Calculated properties

| compound | symmetry | method | computed electronic band gap [eV] |
|---|---|---|---|
| Al1 Ca2 Nb1 O6 | P21/c, #14 | DFT-HSE06 | 5.1 |